Compound; Symmetry; System; Method; Remark; Result; experiment
AgRhSnS3; Cmcm, no. 63; -; r2SCAN meta-GGA; -; "interband ε2 (3 eV) 9.4; interband ε2 (5 eV) 7.6"; -
Fe6O7F5; P1; -; r2SCAN+U; -; magnetisation 0.060 T; -
CdSiN2; I-42d, no. 122; -; r2SCAN meta-GGA; -; volume 11.8 Å³/atom; -
Mg2NbPt3; P4/mmm, no. 123; -; r2SCAN meta-GGA; -; "colour CIELAB (L*) 81; colour CIELAB (a*) 6; colour CIELAB (b*) 3; colour CIELAB (C*) 7"; -
MgSc3Ni2; P4/mmm; (110) surface, 8.9 Å film; HSE06 hybrid DFT; -; density of states within about 0.2 eV of the Fermi level 0.505 states/eV per atom; -
BaSrHf2O6; I-42m; (110) surface, ending in BaSrO2 over O and, on the other side, ending in O over Hf2O2; r2SCAN meta-GGA; -; "mean surface energy 1.23 J/m²; filled surface states above valence top 0.76 eV; mean tensile surface stress averaged over directions 1.8 N/m"; -
KScCrCl6; C2/c, no. 15; -; r2SCAN+U+rVV10; -; "nearest neighbours (Cr–Cl) 2.40 Å; nearest neighbours (Sc–Cl) 2.43 Å; nearest neighbours (K–Cl) 3.07 Å"; -
MgZnSi2As4; I-4, no. 82; at 300 K; r2SCAN meta-GGA; -; "lattice thermal conductivity 16 W/(m K); isotopically pure lattice thermal conductivity 17 W/(m K); lattice thermal conductivity in 100 nm grains 6.2 W/(m K); lattice thermal diffusivity 9.9 mm²/s; isochoric heat capacity 1.65 MJ/(m³ K); heat capacity weighted anharmonic linewidth percent of frequency 0.62"; -
Rb6PbBr8; R-3, no. 148; -; r2SCAN+rVV10; -; volume 38.2 Å³/atom; -
LiFeP2O7; P-1, no. 2; -; r2SCAN meta-GGA; -; bulk modulus 74 GPa; -
Ba5Ge2; C2/c; -; r2SCAN meta-GGA; -; "field gradient Vzz (Ge) 3.48 ×10²¹ V/m²; field gradient's asymmetry (Ge) 0.20; quadrupole coupling size (Ge) 16.5 MHz; highest NQR line (Ge) 2.74 MHz"; -
V2GaSn2; Cmce; -; r2SCAN meta-GGA; -; "nearest neighbours (V–Ga) 2.58 Å; nearest neighbours (V–Sn) 2.77 Å"; -
BaSrZnN2; I4mm, no. 107; -; r2SCAN meta-GGA; -; hole mass (harmonic mean over directions) 0.737 m_e; -
C10H10Cl2CdN6O2; P-1, no. 2; -; TASK; doubtful; electron effective mass 6.14 m_e; -
NbNi2; Fd-3m; -; DFT (PBEsol); -; lowest optical phonon at the zone centre (negative if imaginary) 87.91 cm⁻¹; -
AlAs; Pa-3; on the lattice of GaAs; DFT-LDA; -; theoretical smallest direct gap 0.314 eV; unstrained AlAs (F-43m): smallest direct gap 3.02 eV (298 K, at zone centre)
Zn2BeTe3; Cc, no. 9; -; r2SCAN+rVV10; -; formation energy -0.50 eV/atom; -
Mo5Cr3; Cmmm; -; r2SCAN meta-GGA; -; "absorption of a small sphere in water (400 to 700 nm) 8.1 μm²/μm³; absorption of a small sphere in water (700 to 1350 nm) 3.2 μm²/μm³"; -
Pd2Au8In; C2/m, no. 12; -; r2SCAN meta-GGA; -; "mean Bader charge (Pd) 0.06 e; mean Bader charge (Au) -0.14 e; mean Bader charge (In) 0.99 e"; -
Cr(O2)F4; P-1, no. 2; -; r2SCAN+rVV10; -; volume 13.0 Å³/atom; -
MgAgZn2Te4; Ama2, no. 40; -; SOGGA; -; density of states within about 0.4 eV of the Fermi level 0.373 states/eV per atom; -
simmonsite Na2LiAlF6; -; -; HSE06 hybrid DFT; -; theoretical band gap 9.93 eV; -
LaNiZnGa2; Imm2, no. 44; -; r2SCAN meta-GGA; -; theoretical band gap 0.00 eV; -
SrVTeO6; P312, no. 149; at 600 K; r2SCAN meta-GGA; -; "lattice thermal conductivity 1.9 W/(m K); isotopically pure lattice thermal conductivity 1.9 W/(m K); lattice thermal conductivity in 100 nm grains 1.7 W/(m K); lattice thermal diffusivity 0.69 mm²/s; isochoric heat capacity 2.77 MJ/(m³ K); heat capacity weighted anharmonic linewidth percent of frequency 7.6"; -